| crystal | space group | method | reflectance (450 nm) [%] | reflectance (550 nm) [%] | reflectance (633 nm) [%] | reflectance (650 nm) [%] |
|---|---|---|---|---|---|---|
| Sc₄NiRu₂In | R3̄m, #166 | DFT-r2SCAN | 41 | 41 | 40 | 41 |
| SrMgAg₂Sn₂ | P3̄m1, #164 | DFT-r2SCAN | 48 | 36 | 43 | 41 |
| Pr₅B₂C₅ | P4/ncc, #130 | DFT-r2SCAN | 30 | 31 | 33 | 34 |
| Co₃Al₂Si | P4/mmm, #123 | DFT-r2SCAN | 40 | 41 | 39 | 39 |
| CaYPt₄In₂ | P6̄m2, #187 | DFT-r2SCAN | 48 | 50 | 53 | 55 |
| Sr2FeSnO6 | P4/mmm | r²SCAN+U | 21 | 15 | 18 | 17 |
| LaMgCu₁₀ | Pmmm, #47 | DFT-r2SCAN | 54 | 61 | 67 | 68 |
| Y₂CuGa₃ | Fmmm, #69 | DFT-r2SCAN | 41 | 42 | 54 | 55 |
| W₂RhIr₅ | Amm2, #38 | DFT-r2SCAN | 60 | 59 | 56 | 56 |
| ScZrCSe | P6₃mc, #186 | DFT-r2SCAN | 39 | 40 | 38 | 39 |
| ordered Cu₃In₀.₂Al₀.₈ | P4/mmm, #123 | DFT-r2SCAN | 52 | 42 | 83 | 88 |
| PtAu₃ | C2/m, #12 | DFT-r2SCAN | 54 | 58 | 63 | 64 |
| Y₆NiRh₅ | Cmmm, #65 | DFT-r2SCAN | 36 | 41 | 55 | 57 |
| TiFe6Ga | P4/mmm | DFT-r2SCAN | 56 | 54 | 59 | 60 |
| Zr₂Be₂Zn | Cmmm, #65 | DFT-r2SCAN | 51 | 52 | 57 | 58 |
| Sr₂Ag₄In₅ | Fmmm, #69 | DFT-r2SCAN | 61 | 63 | 64 | 64 |
| Ta₂Au | Fmmm, #69 | DFT-r2SCAN | 51 | 55 | 58 | 59 |
| Zr3Ni2Si4 | C2/m | DFT-r2SCAN | 46 | 49 | 52 | 51 |
| Y₂Ni₃AuGe₄ | P4̄m2, #115 | DFT-r2SCAN | 45 | 44 | 50 | 52 |
| SrAg₄Au₂ | Cmmm, #65 | DFT-r2SCAN | 63 | 72 | 71 | 70 |
| Sc₅Ni₂Pt | I4/mcm, #140 | DFT-r2SCAN | 46 | 49 | 52 | 53 |
| ScZrCS | P63mc | DFT-r2SCAN | 45 | 38 | 34 | 34 |
| Sr₅Zn₄Ga | P4/mmm, #123 | DFT-r2SCAN | 64 | 63 | 62 | 61 |
| Ca₂Pt₄AgGa₃ | P4̄m2, #115 | DFT-r2SCAN | 53 | 60 | 62 | 62 |
| La₂Au₁₅Sn₂ | R3̄m, #166 | DFT-r2SCAN | 51 | 50 | 59 | 60 |
| L21 Ni₂MnSi | - | DFT-r2SCAN | 38 | 43 | 33 | 33 |
| YCuAuIn | F4̄3m, #216 | DFT-r2SCAN | 49 | 66 | 69 | 67 |
| LaRh2SnAs | P4/nmm | DFT-r2SCAN | 43 | 46 | 45 | 46 |
| CaAu₄Zn₆ | P6̄m2, #187 | DFT-r2SCAN | 79 | 81 | 80 | 81 |
| YIr₃P | I4mm, #107 | DFT-r2SCAN | 54 | 53 | 57 | 58 |
| CaCu₂Sn | P6₃/mmc, #194 | DFT-r2SCAN | 45 | 46 | 55 | 57 |
| Pd₂Pt₆In | P4₂/mnm, #136 | DFT-r2SCAN | 64 | 68 | 72 | 72 |